Simulation summary

Task: estimate the r2SCAN+rVV10 result for C8H11N3O3S [P-1, #2].
Answer: electron density-of-states effective mass 10 mₑ, N_c at 300 K 8.3e+20 cm^-3, energy separation between the two lowest conduction bands 0.01 eV, hole mass 16 mₑ, DOS effective mass m*_DOS (holes) 9.9 mₑ and 300 K effective density of valence-band states N_V 7.8e+20 cm^-3

Q: What does r2SCAN+rVV10 shifted to the HSE06 gap give for PdK2ICl3 [Amm2, #38]?
A: The zero-frequency electronic refractive index is 1.87, the ε_∞ is 3.51, the refractive index at 589 nm is 1.97, the optical birefringence (λ → ∞) is 0.330, the 589 nm birefringence is 0.429 and the direct absorption onset at α = 1 μm⁻¹ is 2.75 eV.